First-principles data

Ti2Ta2Ir (space group I4/mmm) | r²SCAN | product of resistivity and electron mean free path along the least favourable axis: 31.7 ×10⁻¹⁶ Ω m²
ordered Mg0.7Zn0.3 (space group P63mc) | r²SCAN | Mg–Zn nearest-neighbor distance: 2.74 angstrom